Crystal; Space group; Method; Result
Ca2MnRh3As4; P-4m2; r2SCAN; "cell volume 183.0 Å³; number of formula units Z 1"
Pd6GeBi; P4/mmm; r2SCAN; cell volume (8 atoms) 128.3 Å³
BSi2P; I-42d; r2SCAN; "cell volume (16 atoms) 242.7 Å³; volume per atom 15.17 Å³"
Pb3Ge2Si; P3m1; LDA; cell volume (6 atoms) 172.7 Å³
YGaSnSi; P4/mmm; HISS; "cell volume 167.0 Å³; number of atoms in the cell 8; volume per atom 20.87 Å³"
Hf3Si3N8; P-6; MACE-MPA-0 (machine-learned potential); "cell volume 187.9 Å³; number of formula units Z 1; volume per atom 13.42 Å³"
ordered Al0.8Ga0.2As; Imm2; HISS+SOC; cell volume (20 atoms) 452.2 Å³
MgHfAs2; R3m; r2SCAN; "cell volume (hexagonal axes) 250.6 Å³; number of atoms in the cell 12; volume per atom 20.88 Å³"
K2Cu2SeTe; P-6m2; WC; "cell volume 156.1 Å³; number of atoms in the cell 6"
W3B2; P4/mbm; MS1; "cell volume 114.0 Å³; number of atoms in the cell 10"
HfZrSn4S8Se4; Cm; r²SCAN+D3(BJ); "cell volume 857.8 Å³; number of formula units Z 2"
Cs7TaP4; Pmn2_1; r²SCAN+rVV10; "cell volume 903.8 Å³; number of formula units Z 2; volume per atom 37.66 Å³"
Ga3Al5Sb7As; P1; PET-OMat-S+D3(BJ) (machine-learned potential); "cell volume 451.8 Å³; number of formula units Z 1"
Au2InGaTe4; I-42m; MACE-MPA-0 (machine-learned potential); "cell volume 523.8 Å³; number of formula units Z 2; volume per atom 32.74 Å³"
ordered AlAs0.5P0.5; P-4m2; PBE; "cell volume 88.63 Å³; number of atoms in the cell 4; volume per atom 22.16 Å³"
L11 PtCu; R-3m; LDA; "cell volume (hexagonal axes) 78.87 Å³; number of formula units Z 3"